{"compound": "Pd6B", "space_group": "#70", "method": "r2SCAN", "CIELAB lightness L*": 82, "redness (a*)": 1, "b* coordinate in CIELAB colour space": 3, "CIELAB chroma C*": 3}
{"compound": "wolframite-type ScTaO4", "method": "r2SCAN", "ρ [g/cm3]": 6.89, "E_hull (compound itself excluded from the hull) [meV per atom]": -71, "cohesive energy per atom [eV atom⁻¹]": 7.37}
{"compound": "Y4GeS3", "space_group": "#139", "method": "r2SCAN", "electronic density of states at the Fermi level N(E_F) [per eV per atom]": 0.31}
{"compound": "UOsGa5", "space_group": "P4/mmm", "method": "MACE-MPA-0 (machine-learned potential)", "volume per atom [Å³/atom]": 19}
{"compound": "Ti4TaMn5", "space_group": "#123", "method": "r2SCAN", "wavelength of the dip in R(λ) [nm]": 650, "reflectance at the local minimum of the reflection spectrum [%]": 48}
{"compound": "NbBr4", "space_group": "C2/m", "method": "r²SCAN+rVV10 shifted to the HSE06 gap", "computed energy difference ΔE (absorption onset minus band gap) [eV]": 0.56, "direct absorption onset at α = 10 μm⁻¹ [eV]": 2.76, "α_dir(589 nm) [per μm]": 0.54, "ideal solar conversion efficiency of a 0.5 micron thick PV cell without phonon-assisted absorption [%]": 15.2}
{"compound": "MgGa6Sn", "space_group": "#123", "method": "r2SCAN", "electronic density of states at the Fermi level N(E_F) [per eV per atom]": 0.37}
{"compound": "alpha-Al2O3", "space_group": "R-3c", "system": "C on Al's site next to C on O's site", "method": "PBE0", "remark": "a level of C_Al–C_O may be missing", "(3+/0) thermodynamic transition level above the valence band edge [eV]": 3.46, "(0/1-) thermodynamic transition level above the valence band edge [eV]": 3.90, "(1-/3-) thermodynamic transition level above the valence band edge [eV]": 6.12}
{"compound": "CaInGa", "space_group": "#12", "method": "r2SCAN", "principal component of the electric field gradient at the calcium site [×10²¹ V/m²]": 0.59, "(V_xx − V_yy)/V_zz at the Ca site": 0.08, "abs(C_Q) for Ca [MHz]": 0.579, "frequency of the uppermost Ca NQR line [MHz]": 0.124, "principal component of the electric field gradient at the indium site [×10²¹ V/m²]": 6.03, "(V_xx − V_yy)/V_zz at the In site": 0.67}
{"compound": "ScS", "space_group": "#194", "system": "(10-10)-oriented surface, 12.3 Å thick", "method": "LDA", "E_vac − E_F [eV]": 4.0}
{"compound": "Sr6ZrO8", "space_group": "Fm-3m", "system": "N on O's site, site 24e at 0.21 0 0", "method": "r²SCAN with HSE06 band edges", "remark": "further charges may be stable", "number of unpaired electrons per defect of charge +3": 0.00, "number of unpaired electrons per defect of charge +1": 2, "number of unpaired electrons per defect of charge 0": 1, "number of unpaired electrons per defect of charge -1": 0.00}
{"compound": "nalipoite (NaLi2PO4)", "method": "r2SCAN", "stiffness coefficient c11 [GPa]": 96.9, "stiffness coefficient c12 [GPa]": 67.2, "stiffness coefficient c13 [GPa]": 19.0, "stiffness coefficient c22 [GPa]": 158, "stiffness coefficient c23 [GPa]": 52.6, "stiffness coefficient c33 [GPa]": 123}
{"compound": "glassy Si–B–O–N (30.2 at.% Si, 7.5 at.% B, 43.6 at.% O and 18.7 at.% N)", "method": "r2SCAN", "remark": "a learned potential made the glass", "low-frequency dielectric constant": 4.78}
{"compound": "CaCu2SiTe4", "space_group": "#121", "method": "HSE06", "remark": "without LO-TO splitting", "highest phonon wavenumber at q = 0 (without LO–TO splitting) [cm-1]": 369}
{"compound": "HoSeF", "space_group": "Pnma", "method": "r2SCAN", "electron density-of-states effective mass [m_e]": 1.0, "effective conduction band density of states (300 K) [cm⁻³]": 2.6e+19, "energy offset of the second conduction band from the first [eV]": 0.00, "hole effective mass m_p* [m_e]": 0.57, "hole DOS effective mass [m_e]": 0.70, "valence-band effective DOS at room temperature [cm⁻³]": 1.5e+19}
{"compound": "Na2Mn2Cl7", "space_group": "#12", "method": "HSE06", "computed minimum direct energy gap [eV]": 1.22}